Calculated properties

O2 Sb2 Se3 Sr2 (C2/m)
functional: HSE06 + SOC
undoped conductivity σ divided by scattering time τ at 600 K: 0.00012 ×10¹⁸ per Ω m s
undoped conductivity σ divided by scattering time τ at 900 K: 0.0087 ×10¹⁸ per Ω m s

SrB12H12 (P31c), holes
functional: r2SCAN + SOC
remark: The holes are so heavy that they may hop rather than move in bands, which the calculation assumes
thermopower S with 1e+18 carriers/cm³ at 300 K: 795 uV/K
thermopower S with 1e+19 carriers/cm³ at 300 K: 597 uV/K
thermopower S with 1e+20 carriers/cm³ at 300 K: 399 uV/K
thermopower S with 1e+21 carriers/cm³ at 300 K: 202 uV/K

Hf2 In1 N1 (P63/mmc)
functional: PET-OMat-S (machine-learned potential)
min. optical phonon freq. at Γ (imag. as negative): 49.00 cm⁻¹

Al1 Ti1 V1 W1 (F-43m)
functional: r2SCAN meta-GGA
interband ε2 at 0.5 eV: 41
interband ε2 at 0.75 eV: 52
interband ε2 at 1 eV: 46
interband ε2 at 1.25 eV: 37
interband ε2 at 1.5 eV: 35
interband ε2 at 2 eV: 24

BiSiF7 (P21), at 300 K
functional: r2SCAN meta-GGA
cutoff frequency for 50% of the phonon heat transport in 100 nm grains: 51 cm⁻¹
cutoff frequency for 90% of the phonon heat transport in 100 nm grains: 513 cm⁻¹

Co1 Ga2 Mg6 (Imm2)
functional: r2SCAN meta-GGA
Co 3d projected DOS at the Fermi level (states/eV per Co atom): 0.60
Ga 4s projected DOS at the Fermi level (states/eV per Ga atom): 0.056
Ga 4p projected DOS at the Fermi level (states/eV per Ga atom): 0.64

Cu2 Mg1 S1 Si1 Te3 (Cm), Co(Mg)
functional: r2SCAN+rVV10 with HSE06 band edges
(−/0) thermodynamic transition level above the valence band edge: 0.99 eV
(−/0) thermodynamic transition level below the conduction band edge: 0.73 eV

Mo2 O8 Ta1 (Cm)
functional: r2SCAN+U
linear pressure coefficient of Eg: -63.7 meV/GPa
calculated change in band gap per unit volumetric strain: 0.96 eV
calculated logarithmic volume derivative of the minimum direct bandgap: 0.91 eV
d ln M/d ln V: 0.08
bulk modulus B: 15.0 GPa

B12 Cl1 H12 K3 (R-3m)
functional: r2SCAN meta-GGA
barycentre of the filled part of the Cl 3p band referenced to the valence band edge Ev: -0.21 eV

Ir1 La1 Rh2 (R-3m)
functional: r2SCAN meta-GGA
Rh-site Vzz: -5.11 ×10²¹ V/m²
asymmetry parameter of the electric field gradient at Rh: 0.44

Ga1 Hf2 In1 (P4/mmm)
functional: PET-OMat-S (machine-learned potential)
average volume per atom: 20.0 Å3/atom

C1 Si1 Ta2 (P63/mmc)
functional: MACE-MPA-0 (machine-learned potential)
remark: without LO-TO splitting
highest Γ-point phonon frequency: 516 cm⁻¹

SiC (P3m1), +3% biaxial strain in the (11-20) plane, other dimensions held
functional: HSE06 hybrid DFT
calculated E_gap: 2.42 eV
measured: unstrained SiC (6H): band gap 3.0 eV (approximate value)

In1 S2 Te1 (R-3m)
functional: r2SCAN+rVV10
CIELAB lightness L*: 62
CIELAB a*: 13
CIE 1976 b* coordinate: 11
CIELAB chroma C*: 17

B2 Mn1 V1 (Pnma)
functional: r2SCAN meta-GGA
formation energy from the elements: -0.46 eV/atom

Cl4 Cs2 Cu1 I2 (I4/mmm)
functional: r2SCAN+rVV10
magnitude of CQ(Cu): 5.63 MHz
Cu NQR frequency ν_NQR (highest line): 2.82 MHz
I-site Vzz: 137 ×10²¹ V/m²
asymmetry parameter of the electric field gradient at I: 0.00
magnitude of CQ(I): 2281 MHz
I NQR frequency ν_NQR (highest line): 684 MHz